At the PBEsol+DMFT level, W3Ti2 in R-3m shows a γ of 14.705 mJ/(mol K²).

According to PBEsol+DMFT, BaPbRhGe2 in I4mm has a γ of 4.310 mJ/(mol K²).

According to PBEsol+DMFT, Al5NiPt2Co2 in Amm2 has a γ of 16.79 mJ/(mol K²).

At the PBEsol+DMFT level, TaTi2C in P63/mmc (under 10 GPa) shows a γ of 9.280 mJ/(mol K²).

At the PBEsol+DMFT level, the ZnNi4 (110) surface in I4/m (7.8 Å thick film) shows a γ of 84.60 mJ/(mol K²).

According to PBEsol+DMFT, C8H5NiS5 in P21 has a γ of 18.03 mJ/(mol K²).

At the PBEsol+DMFT level, CoSi in P21/c shows a γ of 0.618 mJ/(mol K²). Measurements on CoSi (B20, P213) find a Sommerfeld coefficient of 1.1 mJ/(mol K²).

At the PBEsol+DMFT level, BiTiO3 in R-3c shows a γ of 6.915 mJ/(mol K²).